Calculated properties

| formula | symmetry | system | functional | remark | result |
|---|---|---|---|---|---|
| orthorhombic CuAlTeSe | I2$_{1}$2$_{1}$2$_{1}$ | n-type carriers | r2SCAN+SOC | - | Seebeck coefficient (1e+18 cm⁻³ doping, 900 K) -432 uV/K; Seebeck coefficient (1e+19 cm⁻³ doping, 900 K) -243 uV/K; Seebeck coefficient (1e+20 cm⁻³ doping, 900 K) -109 uV/K |
| hexagonal yttrium(III) nitride | P6$_{3}$/mmc | holes in the valence band | HSE06+SOC | - | Seebeck coefficient (1e+18 cm⁻³ doping, 900 K) 584 uV/K; Seebeck coefficient (1e+19 cm⁻³ doping, 900 K) 388 uV/K; Seebeck coefficient (1e+20 cm⁻³ doping, 900 K) 208 uV/K; Seebeck coefficient (1e+21 cm⁻³ doping, 900 K) 103 uV/K |
| wolframite-type magnesium molybdate | P2/c | holes in the valence band | HSE06+SOC | - | Seebeck coefficient (1e+18 cm⁻³ doping, 900 K) 846 uV/K; Seebeck coefficient (1e+19 cm⁻³ doping, 900 K) 648 uV/K; Seebeck coefficient (1e+20 cm⁻³ doping, 900 K) 450 uV/K; Seebeck coefficient (1e+21 cm⁻³ doping, 900 K) 252 uV/K |
| αII-oxovanadium(V) phosphate | - | n-type carriers | r2SCAN+SOC | The electrons are so heavy that they may hop rather than move in bands, which the calculation assumes | Seebeck coefficient (1e+18 cm⁻³ doping, 900 K) -848 uV/K; Seebeck coefficient (1e+19 cm⁻³ doping, 900 K) -649 uV/K; Seebeck coefficient (1e+20 cm⁻³ doping, 900 K) -451 uV/K; Seebeck coefficient (1e+21 cm⁻³ doping, 900 K) -252 uV/K |